First-principles data

According to r2SCAN, interstitial He in RbLaO(CO3) (P-6m2) (remark: in a cell of 21 atoms) has a He binding energy (one added atom) of -0.14 eV and a relaxation volume of one He interstitial of 0.8 Å³.